First-principles data

With r2SCAN+rVV10, we obtain for tetragonal CdKAs (P4/nmm) a square root of the per-axis mean-square displacement (MSD) of K at 0 K of 0.063 angstrom, a square root of the per-axis mean-square displacement (MSD) of Cd at 0 K of 0.044 angstrom and a square root of the per-axis mean-square displacement (MSD) of As at 0 K of 0.046 angstrom.
Calculations on tetragonal TiGe<sub>3</sub> (I4/mmm) with DFT (PBEsol) yield a min. optical phonon freq. at Γ (imag. as negative) of 46.52 cm⁻¹.
With DFT-LDA, we obtain for MgSc2Ru (P4/mmm) (on the lattice of MgSc2Zr) (remark: without LO-TO splitting) a highest phonon wavenumber at q = 0 (without LO–TO splitting) of 268 cm⁻¹.
Calculations on trigonal WSc<sub>2</sub>Ba<sub>3</sub>O<sub>9</sub> (P-3m1) with r2SCAN meta-GGA yield a highest lattice vibrational frequency of 819 cm⁻¹, an arithmetic mean of the phonon frequencies of 306 cm⁻¹, a Debye characteristic temperature from the first moment of the phonon spectrum of 588 K, a largest phonon band gap of 132 cm⁻¹, a ZPVE of 57.0 meV atom⁻¹ and a heat capacity per unit mass at constant volume and 298 K of 0.366 J g⁻¹ K⁻¹.
With r2SCAN+U, we obtain for triclinic Mn<sub>7</sub>P<sub>6</sub>O<sub>24</sub> (P-1) a mean atomic volume of 11.6 Å^3/atom.
With r2SCAN meta-GGA, we obtain for tetragonal SnNi<sub>6</sub>Ti (P4/mmm) a Ti 3d partial density of states at the Fermi level per eV per Ti atom of 0.15, a Ni 3d partial density of states at the Fermi level per eV per Ni atom of 0.29, a Sn 5s partial density of states at the Fermi level per eV per Sn atom of 0.016 and a Sn 5p partial density of states at the Fermi level per eV per Sn atom of 0.19.
Calculations on orthorhombic HfAg<sub>2</sub>Rb<sub>2</sub>Te<sub>4</sub> (C222) with r2SCAN+rVV10 shifted to the HSE06 gap yield a RI at 589 nm (along a) of 2.76, a b-axis refractive index at 589 nm of 2.78 and a refractive index n<sub>c</sub> at 589 nm of 2.72.
With r2SCAN meta-GGA, we obtain for tetragonal Cr<sub>2</sub>Zr(101) (I4<sub>1</sub>/amd) (terminated by Zr over Cr) a work function φ of 3.91 eV.
With r2SCAN meta-GGA, we obtain for Ca3YPt4 (I4/mmm) (+1.5% uniaxial strain along [001]) a N(E) within ~0.2 eV of E<sub>F</sub> of 0.302 states/eV per atom, a total energy per atom referenced to zero strain of 1.478 meV atom⁻¹ and a uniaxial tensile stress (negative in compression) of 1.433 GPa.
With r2SCAN meta-GGA, we obtain for PbZr<sub>2</sub>C MAX phase a ħω_p (intraband, unscreened) of 4.94 eV, a lowest bare plasma energy over all polarisations of 2.97 eV, a position of the lowest plasmon resonance of 15.76 eV, a solar absorptance at zero transmittance of 45 %, a light transmittance τ<sub>v</sub> of a 10 nm layer of 24 % and an energy width ΔE of the hyperbolic window of 0.00 eV.
Calculations on rhombohedral Be<sub>3</sub>Ba<sub>3</sub>As<sub>2</sub>PH<sub>3</sub> (R3) (under biaxial strain of +1.6% in the (10-10) plane) with r2SCAN meta-GGA (remark: doubtful) yield an electron effective mass m* of 0.79 m₀.
Calculations on TaRh (P4/mmm) with r2SCAN meta-GGA yield a mean atomic volume of 15.6 Å^3/atom.
With r2SCAN + SOC, we obtain for electrons as charge carriers in triclinic cesium tetradecahydrononaborate (CsB<sub>9</sub>H<sub>14</sub>) (P-1) a peak thermoelectric power factor per relaxation time at 300 K of 7.9 ×10¹⁰ W/(m K² s), a peak thermoelectric power factor per relaxation time at 600 K of 11 ×10¹⁰ W/(m K² s) and a peak thermoelectric power factor per relaxation time at 900 K of 11 ×10¹⁰ W/(m K² s).
With DFT-LDA, we obtain for tetragonal Tl<sub>2</sub>GaFe<sub>3</sub> (P4/mmm) a polycrystalline shear modulus in the Voigt-Reuss-Hill approximation of 35.02 GPa, a VRH Young's modulus of 95.09 GPa, an elastic stiffness coefficient c<sub>11</sub> of 138.8 GPa, an elastic stiffness coefficient c<sub>12</sub> of 106.0 GPa, an elastic stiffness coefficient c<sub>13</sub> of 92.08 GPa and an elastic stiffness coefficient c<sub>33</sub> of 145.7 GPa.
With r2SCAN+rVV10, we obtain for monoclinic TaFeTe<sub>3</sub> (P2<sub>1</sub>/m) (evaluated at temperature T = 600 K) a lattice thermal conductivity along the a axis of 0.79 W/(m K), a κ<sub>L</sub> along b of 3.6 W/(m K) and a lattice thermal conductivity along the c axis of 2.3 W/(m K).
Calculations on orthorhombic GaNaOSe (Pmc2<sub>1</sub>) with HSE06 hybrid DFT yield a calculated min. direct gap of 3.44 eV and a calculated band gap including spin-orbit coupling of 3.31 eV.